Compound  Symmetry  Method  Remark  Enthalpy of mixing ΔH_mix from the Fm-3m end members Ba2MnTeO6 and Sr2MnTeO6 [meV per atom]
BaSrMnTeO6  F-43m, #216  DFT (PBEsol)  not the ground state; doubtful: the cell and its end members may not have kept one structure  4.737